First-principles data

- Zn₄La₃NaI₂ in R3̄m, #166: DFT-r2SCAN cell volume V (hexagonal axes, Z = 3) 851.4 Å³, volume per atom 28.38 Å³
- InAlBiScO₆ in R3, #146: DFT-PBE cell volume V (hexagonal axes, 30 atoms) 412.2 Å³
- CuAu-ordered GaAs₀.₅Sb₀.₅: CHGNet 0.3.0+D3(BJ) (machine-learned potential) cell volume V (4 atoms) 100.7 Å³
- Ca₂SeBr₂ in P3̄m1, #164: r2SCAN+rVV10 cell volume V (5 atoms) 147.7 Å³
- B2 AlIr: r2SCAN+SOC cell volume V (Z = 1) 26.87 Å³
- TlVCl3 in Pnma: r2SCAN+U+rVV10 cell volume V (20 atoms) 489.6 Å³
- LuSc2ReC4 in Immm: DFT-r2SCAN cell volume V (Z = 2) 193.0 Å³
- Ti₃CN in Imm2, #44: DFT-r2SCAN cell volume V (Z = 2) 117.6 Å³
- NiCuO₂ in C2/m, #12: DFT-HSE06 cell volume V (8 atoms) 76.88 Å³, volume per atom 9.610 Å³
- PtMn₄Ta in F4̄3m, #216: WC cell volume V 296.6 Å³, number of formula units Z 4
- Mn₃Nb₅ in P4/mmm, #123: DFT-r2SCAN cell volume V (Z = 1) 122.0 Å³, volume per atom 15.25 Å³
- VCrLiF₆ in P4₂nm, #102: DFT-r2SCAN cell volume V 199.1 Å³, number of formula units Z 2
- CdGd₃N in Pm3̄m, #221: DFT-r2SCAN cell volume V (Z = 1) 116.4 Å³
- V₄CaRb₂O₁₂ in I4̄, #82: PBE+U cell volume V (Z = 2) 717.8 Å³, volume per atom 18.89 Å³
- AlGa₂BiN₄ in Fmm2, #42: DFT-HSE06 cell volume V (Z = 4) 416.5 Å³
- Li4PbTe3 in R-3m: r2SCAN+rVV10 cell volume V (hexagonal axes) 619.4 Å³, number of formula units Z 3, volume per atom 25.81 Å³